Calculated properties

Y2Cu5Zn5 in Pmmm / DFT (r2SCAN) / states at the Fermi level: 0.50 per eV per atom
Pd$_{2}$Cl$_{5}$F$_{3}$ in Cm, No. 8, (001) plane strained biaxially by -1.2% / PBE0 / calculated band gap: 2.03 eV
La$_{3}$AgSiSe$_{7}$ in P6$_{3}$, No. 173, Se-site vacancy (V$_{Se}$), Wyckoff position 6c at (0.11, 0.59, 0.72), growth conditions giving the defect its lowest formation energy / r2SCAN with HSE06 band edges (remark: further charges may be stable) / formation energy with Fermi level in mid gap: 1.60 eV
AgRhS$_{2}$ in P2$_{1}$/m, No. 11 / r2SCAN with spin–orbit coupling (remark: The undoped crystal's own electrons and holes change the coefficient by 10 μV/K or more up to 10¹⁸ per cm³ at 600 K and up to 10¹⁹ at 900 K, and the second set's often at heavier doping and lower temperature too. Those values, of which some even have their sign reversed, hang on the gap, and on giving electrons and holes the same relaxation time. r2SCAN usually makes a gap too narrow. HSE06 gives these bands a gap of 1.62 eV) / undoped Seebeck coefficient (best conducting, 600 K): -516 μV/K / undoped Seebeck coefficient (best conducting, 900 K): -385 μV/K / undoped Seebeck coefficient (second, 600 K): -542 μV/K / undoped Seebeck coefficient (second, 900 K): -384 μV/K / undoped Seebeck coefficient (third, 600 K): -560 μV/K / undoped Seebeck coefficient (third, 900 K): -394 μV/K
Tl$_{4}$Dy$_{3}$BiS$_{8}$ in R-3m, No. 166 / r2SCAN+rVV10 / distance to the next valence band: 0.81 eV
YZrSn in P4/nmm, No. 129 / DFT (r2SCAN) / log moment slope with log volume: 0.25 / hydrostatic bulk modulus: 78.3 GPa
Cu alloyed with Co (T = 750 K) / DFT (r2SCAN) / free energy of segregation to grain boundaries: -0.084 eV / segregation energy at the deepest site: -0.074 eV / volume added per dissolved atom: 0.419 Å³
Mg$_{2}$NiP in Amm2, No. 38 / DFT (r2SCAN) / elastic constant (C44): 32.8 GPa / elastic constant (C55): 55.0 GPa / elastic constant (C66): 46.7 GPa
glassy SnO$_{2}$–In$_{2}$O$_{3}$–Ga$_{2}$O$_{3}$–ZrO$_{2}$ (55.4 mol% SnO$_{2}$, 19.6 mol% In$_{2}$O$_{3}$, 15.5 mol% Ga$_{2}$O$_{3}$, 9.5 mol% ZrO$_{2}$) / DFT (r2SCAN) (remark: a learned potential made the glass) / static dielectric constant: 14.968
Cs$_{2}$RbTiBr$_{6}$ in Pmmn, No. 59 / r2SCAN+U+rVV10 / site moments (Ti): 0.88 μB
ScAl$_{3}$ in P6$_{3}$/mmc, No. 194 / DFT (r2SCAN) / volume: 17.2 Å³ per atom
TiAl3-type VPt$_{3}$, biaxially strained by +3% in the (100) plane, cell otherwise fixed / hybrid DFT (HSE06) / lowest optical phonon at the zone centre (negative if imaginary): 44.82 cm⁻¹
LaMgNiAl in Amm2 / DFT (r2SCAN) / field gradient Vzz (Mg): 1.00 ×10²¹ V/m² / field gradient's asymmetry (Mg): 0.40 / quadrupole coupling size (Mg): 4.79 MHz / highest NQR line (Mg): 1.40 MHz / field gradient Vzz (Al): 1.19 ×10²¹ V/m² / field gradient's asymmetry (Al): 0.53
Fd-3m MgAl2O4(110) on Fd-3m Ge(110) / r2SCAN+rVV10 / work of separation: 1.10 J/m² / shortest distance across: 1.94 Å / interface dipole: -1.36 eV
NaGa₂UI₈ in P2/m, No. 10 / r2SCAN+U / sizes of spin moments (with spin-orbit coupling, U): 2.08 μB
PrCuS₂ in P2₁/c, No. 14 / r2SCAN shifted to the HSE06 gap / refractive index at 589 nm (along a): 3.02 / refractive index at 589 nm (perpendicular to the ab plane): 3.23 / refractive index at 589 nm (along b): 3.26
Ca$_{2}$Ni$_{4}$GaSn$_{3}$ in P-4m2, No. 115 / DFT (r2SCAN) / states at Fermi level with spin-orbit coupling: 0.57 per eV per atom
In$_{2}$Se in P-3m1, No. 164 / r2SCAN+rVV10 / density: 6.41 g/cm³ / cohesive energy: 3.05 eV/atom / states at Fermi level: 0.29 per eV per atom [observed: In2Se (phase not stated): density = 6.17 g/cm³]
Y$_{8}$CuAg$_{2}$ in Cm, No. 8 / DFT (r2SCAN) / mean Bader basin volume (Y): 25.5 Å³ / mean Bader basin volume (Cu): 33.4 Å³ / mean Bader basin volume (Ag): 37.4 Å³
TiW(100) [bcc (100)] deposited on CoGa$_{3}$(100) / r2SCAN+rVV10 / work of separation: 3.90 J/m² / shortest distance across: 2.34 Å / contact potential: 0.13 eV
tetragonal spinel LiZnNbO$_{4}$ / DFT (r2SCAN) / highest phonon frequency: 835 cm-1 / highest longitudinal phonon frequency at gamma: 835 cm-1 / mean phonon frequency: 363 cm-1 / Debye temperature of the mean phonon frequency: 696 K / widest phonon gap: 14 cm-1 / zero point energy: 67.5 meV/atom
CrSn$_{2}$O$_{5}$ in P-1, No. 2 / r2SCAN+U / electrons per atom (filled shells, O 2p): 5.0 / band centre from the Fermi level (filled shells, O 2p): -5.58 eV
VNiRuRh in Pmmm, No. 47 / DFT (r2SCAN) / resistivity times mean free path along worst axis: 12.0 ×10⁻¹⁶ Ω m²
trigonal Sb₂Te(0001)/rhombohedral RbLaS₂(0001) / r2SCAN+rVV10 with HSE06 band edges (remark: this method failed a lab check: a barrier's change between two metals on one substrate) / electron barrier: 3.07 eV / hole barrier: 0.36 eV
monoclinic ZrO$_{2}$, electrons / HSE06 with spin–orbit coupling / Seebeck coefficient at 600 K (doping 1e+18 per cm³): -693 μV/K / Seebeck coefficient at 600 K (doping 1e+19 per cm³): -495 μV/K / Seebeck coefficient at 600 K (doping 1e+20 per cm³): -300 μV/K / Seebeck coefficient at 600 K (doping 1e+21 per cm³): -126 μV/K
CaV$_{2}$O$_{5}$ in P2$_{1}$/m, No. 11, Ir dopant on a Ca site (Ir$_{Ca}$), 1 in every 4 substituted / DFT (r2SCAN) / lattice constant a: 5.010 Å / lattice constant b: 3.549 Å / lattice constant c: 11.12 Å / mean distance from the doped site to its 8 nearest neighbours: 2.437 Å / change in volume per atom: -0.721 %
Y$_{6}$Sb$_{2}$TeSe$_{3}$ in C2/m, No. 12, 121Sb Mössbauer spectrum / r2SCAN+rVV10 / isomer shift against InSb (Sb): 1.71 mm/s / quadrupole coupling (Sb): -0.71 mm/s / field gradient Vzz (Sb): 1.63 ×10²¹ V/m² / field gradient's asymmetry (Sb): 0.39
Tl2SnAs2S6 in P-3 / HSE06 with spin–orbit coupling / undoped Seebeck coefficient (a, 900 K): -630 μV/K / undoped Seebeck coefficient (c, 900 K): 201 μV/K
SeO$_{2}$ in P2$_{1}$2$_{1}$2$_{1}$, No. 19, +1.2% [100]/[001] shear strain / MGGAC / hole mass (harmonic mean over directions): 5.942 m_e
BiCoS in P213 / DFT (r2SCAN) / field gradient Vzz (Bi): 104 ×10²¹ V/m² / field gradient's asymmetry (Bi): 0.00 / quadrupole coupling size (Bi): 1059 MHz / highest NQR line (Bi): 176 MHz / field gradient Vzz (Co): -1.65 ×10²¹ V/m² / field gradient's asymmetry (Co): 0.00
Mg$_{2}$CdHgSe$_{4}$ in Pm, No. 6 / DFT (r2SCAN) (remark: without LO-TO splitting) / top optical phonon: 297 cm⁻¹
Rb3Ag2HgCl9 in P-3m1 / r2SCAN+rVV10 / mean Bader charge (Rb): 0.89 e / mean Bader charge (Ag): 0.83 e / mean Bader charge (Hg): 0.95 e / mean Bader charge (Cl): -0.59 e